Simulation summary

Ba₃Sr (space group #123) by LDA -> unit cell volume 209.7 Å³, number of formula units Z 1, volume per atom 52.42 Å³
Ti₄Pt₂Si₃Ge (space group #38) by HSE06 -> unit cell volume 295.8 Å³, number of formula units Z 2
LiPtAl₂ (space group #225) by r²SCAN -> unit cell volume 220.8 Å³, number of atoms in the cell 16
TaNbRu3 (space group Cmcm) by r²SCAN -> unit cell volume (20 atoms) 312.5 Å³
C₇Si₅ (space group #8) by r²SCAN -> unit cell volume 234.1 Å³, number of formula units Z 2
CaCuAsN (space group #129) by PBEsol -> unit cell volume (8 atoms) 123.1 Å³, volume per atom 15.39 Å³
RbBiO₂ (space group #15) by SevenNet-0 (machine-learned potential) -> unit cell volume (Z = 4) 368.8 Å³, volume per atom 23.05 Å³
Ni₆AlSn (space group #123) by r²SCAN -> unit cell volume 94.08 Å³, number of formula units Z 1
Zr₄V₄Ni₃Ru (space group #6) by r²SCAN -> unit cell volume (12 atoms) 186.8 Å³
SrCu (space group #166) by r²SCAN -> unit cell volume (hexagonal axes, Z = 6) 375.0 Å³, volume per atom 31.25 Å³
Ca₂CuO₃ (space group #71) by optB88-vdW -> unit cell volume (Z = 2) 150.2 Å³
theta-TaN (space group P-6m2) by PBE -> unit cell volume 21.87 Å³, number of formula units Z 1
Pd₃Co₂NiSi₃ (space group #6) by SevenNet-l3i5 (machine-learned potential) -> unit cell volume 115.8 Å³, number of atoms in the cell 9, volume per atom 12.87 Å³
RbLaO(CO₃) (space group #187) by PBEsol -> unit cell volume (7 atoms) 111.8 Å³, volume per atom 15.97 Å³
LaZnI (space group #164) by r2SCAN+rVV10 -> unit cell volume (6 atoms) 193.8 Å³, volume per atom 32.30 Å³
wüstite (FeO) by PW91 -> unit cell volume (8 atoms) 80.32 Å³
AuAsSn₂O₆ (space group #25) by PBEsol -> unit cell volume (Z = 1) 142.0 Å³
ScInAlN₃ (space group #156) by PET-OMat-S (machine-learned potential) -> unit cell volume (6 atoms) 65.98 Å³
ordered In₀.₅Ga₀.₅Sb (space group #156) by PET-OMat-S (machine-learned potential) -> unit cell volume 133.4 Å³, number of atoms in the cell 4
Sc4RuNi2Zn (space group R-3m) by r²SCAN -> unit cell volume (hexagonal axes) 395.8 Å³, number of atoms in the cell 24
Au₆CSi₂ (space group #189) by PET-OMat-S (machine-learned potential) -> unit cell volume (9 atoms) 156.7 Å³, volume per atom 17.41 Å³
AlInGa₂Sb₃As (space group #6) by PBEsol -> unit cell volume 229.0 Å³, number of formula units Z 1, volume per atom 28.62 Å³
TaVPd₁₀ (space group #12) by PBEsol -> unit cell volume 349.4 Å³, number of atoms in the cell 24
As₂SeTe₂ (space group #12) by PBE+D3(BJ) -> unit cell volume 511.3 Å³, number of atoms in the cell 20